DFT results

Calculations on Sc2GaAlN4 (P4mm, no. 99) with DFT-HSE06 yield a volume of the unit cell of 81.32 Å³ and a number of formula units Z of 1. With r2SCAN+D3(BJ), we obtain for CI3F3Sn (C2/m, no. 12) a volume of the unit cell (32 atoms) of 997.2 Å³. Calculations on Hf2GeN2O3 (Cmc21, no. 36) with DFT-PBEsol yield a volume of the unit cell of 418.9 Å³, a number of atoms in the cell of 32 and a volume per atom of 13.09 Å³. Calculations on Y2NiPtGa4Al8 (I4/mmm, no. 139) with DFT-PBEsol yield a volume of the unit cell of 559.5 Å³, a number of atoms in the cell of 32 and a volume per atom of 17.49 Å³. Calculations on SnSi7C8 (P-4m2, no. 115) with DFT-PBEsol yield a volume of the unit cell (16 atoms) of 175.1 Å³. With r2SCAN+SOC, we obtain for Ta3Ru3Ga2 (R3m) a volume of the unit cell (hexagonal axes) of 365.6 Å³ and a number of formula units Z of 3. With SCAN, we obtain for Pb2MgNSb (P4/mmm) a volume of the unit cell of 113.1 Å³ and a number of formula units Z of 1. Calculations on LiAuSe (P4/nmm, no. 129) with r2SCAN+D4 yield a volume of the unit cell (Z = 2) of 114.1 Å³. Calculations on CdGa4As4Se (R3m, no. 160) with DFT-r2SCAN yield a volume of the unit cell (hexagonal axes) of 714.0 Å³, a number of atoms in the cell of 30 and a volume per atom of 23.80 Å³. With DFT-r2SCAN, we obtain for Lu (P63/mmc) a volume of the unit cell (2 atoms) of 58.74 Å³ and a volume per atom of 29.37 Å³. Calculations on Co3PtNi2 (P2/m, no. 10) with PET-OMat-S (machine-learned potential) yield a volume of the unit cell of 70.86 Å³, a number of atoms in the cell of 6 and a volume per atom of 11.81 Å³. Calculations on Mg2Ag3Ga (P2/m, no. 10) with DFT-r2SCAN yield a volume of the unit cell of 209.8 Å³ and a number of formula units Z of 2.